{"compound": "Pt5Ge", "space_group": "P-1", "method": "r2SCAN+SOC", "conventional cell volume [Å³]": 91.99, "number of atoms in the cell": 6, "volume per atom [Å³]": 15.33}